Computed values

According to HSE06 with spin–orbit coupling, electrons in Sn5O2(PO4)2 in P-1 has a thermopower at 300 K for a doping level of 1e+18 cm⁻³ of -502 uV/K, a thermopower at 300 K for a doping level of 1e+19 cm⁻³ of -304 uV/K, a thermopower at 300 K for a doping level of 1e+20 cm⁻³ of -112 uV/K and a thermopower at 300 K for a doping level of 1e+21 cm⁻³ of -23 uV/K.

According to HSE06 with spin–orbit coupling, free carriers (electrons) in Au1 Cd1 Cs1 S2 in No. 67 has a thermopower at 300 K for a doping level of 1e+18 cm⁻³ of -451 uV/K, a thermopower at 300 K for a doping level of 1e+19 cm⁻³ of -261 uV/K, a thermopower at 300 K for a doping level of 1e+20 cm⁻³ of -101 uV/K and a thermopower at 300 K for a doping level of 1e+21 cm⁻³ of -27 uV/K.

According to r2SCAN with spin–orbit coupling, free carriers (electrons) in Al1 F6 In3 in No. 69 has a thermopower at 300 K for a doping level of 1e+18 cm⁻³ of -570 uV/K, a thermopower at 300 K for a doping level of 1e+19 cm⁻³ of -372 uV/K, a thermopower at 300 K for a doping level of 1e+20 cm⁻³ of -183 uV/K and a thermopower at 300 K for a doping level of 1e+21 cm⁻³ of -46 uV/K.

According to r2SCAN with spin–orbit coupling, free carriers (electrons) in Ni1 P1 Ta1 in No. 62 (remark: The undoped crystal's own electrons and holes change the coefficient by 10 μV/K or more up to 10²⁰ per cm³ at 300 K, up to 10²¹ at 600 K and up to 10²¹ at 900 K, and the second set's often at heavier doping and lower temperature too. Those values, of which some even have their sign reversed, hang on the overlap, and on giving electrons and holes the same relaxation time. r2SCAN can close a real gap. HSE06 gives these bands no gap) has a thermopower at 300 K for a doping level of 1e+18 cm⁻³ of 23 uV/K, a thermopower at 300 K for a doping level of 1e+19 cm⁻³ of 22 uV/K, a thermopower at 300 K for a doping level of 1e+20 cm⁻³ of 13 uV/K and a thermopower at 300 K for a doping level of 1e+21 cm⁻³ of -44 uV/K.

According to r2SCAN with spin–orbit coupling, free carriers (electrons) in O20 Sn7 Ti3 in No. 65 has a thermopower at 300 K for a doping level of 1e+18 cm⁻³ of -565 uV/K, a thermopower at 300 K for a doping level of 1e+19 cm⁻³ of -368 uV/K, a thermopower at 300 K for a doping level of 1e+20 cm⁻³ of -185 uV/K and a thermopower at 300 K for a doping level of 1e+21 cm⁻³ of -65 uV/K.

According to HSE06 with spin–orbit coupling, free carriers (electrons) in Cd1 Mg6 O8 Zn1 in No. 123 has a thermopower at 300 K for a doping level of 1e+18 cm⁻³ of -338 uV/K, a thermopower at 300 K for a doping level of 1e+19 cm⁻³ of -155 uV/K and a thermopower at 300 K for a doping level of 1e+20 cm⁻³ of -43 uV/K.

According to r2SCAN with spin–orbit coupling, free carriers (electrons) in Ca4 O5 Zn1 in No. 79 has a thermopower at 300 K for a doping level of 1e+18 cm⁻³ of -387 uV/K, a thermopower at 300 K for a doping level of 1e+19 cm⁻³ of -198 uV/K and a thermopower at 300 K for a doping level of 1e+20 cm⁻³ of -62 uV/K.

According to HSE06 with spin–orbit coupling, free carriers (electrons) in simmonsite (Na₂LiAlF₆) has a thermopower at 300 K for a doping level of 1e+18 cm⁻³ of -424 uV/K, a thermopower at 300 K for a doping level of 1e+19 cm⁻³ of -232 uV/K and a thermopower at 300 K for a doping level of 1e+20 cm⁻³ of -79 uV/K.

At the r2SCAN with spin–orbit coupling level, free carriers (electrons) in alpha-LiAlO₂ in No. 166 shows a thermopower at 300 K for a doping level of 1e+18 cm⁻³ of -413 uV/K, a thermopower at 300 K for a doping level of 1e+19 cm⁻³ of -222 uV/K and a thermopower at 300 K for a doping level of 1e+20 cm⁻³ of -73 uV/K.

According to HSE06 with spin–orbit coupling, electrons in Al2S3 in R-3c has a thermopower at 300 K for a doping level of 1e+18 cm⁻³ of -455 uV/K, a thermopower at 300 K for a doping level of 1e+19 cm⁻³ of -261 uV/K, a thermopower at 300 K for a doping level of 1e+20 cm⁻³ of -97 uV/K and a thermopower at 300 K for a doping level of 1e+21 cm⁻³ of -36 uV/K.

At the r2SCAN with spin–orbit coupling level, free carriers (electrons) in As1 Be2 Ge2 P3 in No. 5 (remark: The undoped crystal's own electrons and holes change the coefficient by 10 μV/K or more up to 10¹⁸ per cm³ at 900 K, and the second set's often at heavier doping and lower temperature too. Those values hang on the gap, and on giving electrons and holes the same relaxation time. r2SCAN usually makes a gap too narrow. HSE06 gives these bands a gap of 1.44 eV) shows a thermopower at 300 K for a doping level of 1e+18 cm⁻³ of -428 uV/K, a thermopower at 300 K for a doping level of 1e+19 cm⁻³ of -238 uV/K, a thermopower at 300 K for a doping level of 1e+20 cm⁻³ of -93 uV/K and a thermopower at 300 K for a doping level of 1e+21 cm⁻³ of -35 uV/K.

At the r2SCAN with spin–orbit coupling level, electrons in NbFeSb in F-43m (remark: The undoped crystal's own electrons and holes change the coefficient by 10 μV/K or more up to 10¹⁸ per cm³ at 600 K and up to 10¹⁹ at 900 K, and the second set's often at heavier doping and lower temperature too. Those values hang on the gap, and on giving electrons and holes the same relaxation time. HSE06 gives these bands a gap of 1.25 eV) shows a thermopower at 300 K for a doping level of 1e+18 cm⁻³ of -455 uV/K, a thermopower at 300 K for a doping level of 1e+19 cm⁻³ of -261 uV/K, a thermopower at 300 K for a doping level of 1e+20 cm⁻³ of -100 uV/K and a thermopower at 300 K for a doping level of 1e+21 cm⁻³ of -25 uV/K.

At the r2SCAN with spin–orbit coupling level, free carriers (electrons) in Hf2 La2 O7 in No. 36 shows a thermopower at 300 K for a doping level of 1e+18 cm⁻³ of -609 uV/K, a thermopower at 300 K for a doping level of 1e+19 cm⁻³ of -411 uV/K, a thermopower at 300 K for a doping level of 1e+20 cm⁻³ of -217 uV/K and a thermopower at 300 K for a doping level of 1e+21 cm⁻³ of -39 uV/K.

At the r2SCAN with spin–orbit coupling level, holes in In3VO7 in Cmcm shows a thermopower at 300 K for a doping level of 1e+18 cm⁻³ of 648 uV/K, a thermopower at 300 K for a doping level of 1e+19 cm⁻³ of 451 uV/K, a thermopower at 300 K for a doping level of 1e+20 cm⁻³ of 269 uV/K and a thermopower at 300 K for a doping level of 1e+21 cm⁻³ of 140 uV/K.

According to HSE06 with spin–orbit coupling, free carriers (electrons) in B4 H20 Mg1 N4 Na2 in No. 88 has a thermopower at 300 K for a doping level of 1e+18 cm⁻³ of -521 uV/K, a thermopower at 300 K for a doping level of 1e+19 cm⁻³ of -325 uV/K, a thermopower at 300 K for a doping level of 1e+20 cm⁻³ of -146 uV/K and a thermopower at 300 K for a doping level of 1e+21 cm⁻³ of -35 uV/K.

According to HSE06 with spin–orbit coupling, electrons in TiFe in Pm-3m has a thermopower at 300 K for a doping level of 1e+18 cm⁻³ of 2 uV/K, a thermopower at 300 K for a doping level of 1e+19 cm⁻³ of 2 uV/K, a thermopower at 300 K for a doping level of 1e+20 cm⁻³ of 2 uV/K and a thermopower at 300 K for a doping level of 1e+21 cm⁻³ of 2 uV/K.

According to r2SCAN with spin–orbit coupling, free carriers (electrons) in 3R-ZrCl₂ (remark: The undoped crystal's own electrons and holes change the coefficient by 10 μV/K or more up to 10¹⁹ per cm³ at 900 K, and the second set's often at heavier doping and lower temperature too. Those values hang on the gap, and on giving electrons and holes the same relaxation time. r2SCAN usually makes a gap too narrow. HSE06 gives these bands a gap of 1.36 eV) has a thermopower at 300 K for a doping level of 1e+18 cm⁻³ of -618 uV/K, a thermopower at 300 K for a doping level of 1e+19 cm⁻³ of -421 uV/K, a thermopower at 300 K for a doping level of 1e+20 cm⁻³ of -232 uV/K and a thermopower at 300 K for a doping level of 1e+21 cm⁻³ of -81 uV/K.

At the HSE06 with spin–orbit coupling level, electrons in Na2HgPb in F-43m shows a thermopower at 300 K for a doping level of 1e+18 cm⁻³ of -24 uV/K, a thermopower at 300 K for a doping level of 1e+19 cm⁻³ of -24 uV/K, a thermopower at 300 K for a doping level of 1e+20 cm⁻³ of -26 uV/K and a thermopower at 300 K for a doping level of 1e+21 cm⁻³ of -32 uV/K.

According to r2SCAN with spin–orbit coupling, free carriers (electrons) in F7 Rb3 Si1 in No. 127 has a thermopower at 300 K for a doping level of 1e+18 cm⁻³ of -404 uV/K, a thermopower at 300 K for a doping level of 1e+19 cm⁻³ of -212 uV/K and a thermopower at 300 K for a doping level of 1e+20 cm⁻³ of -67 uV/K.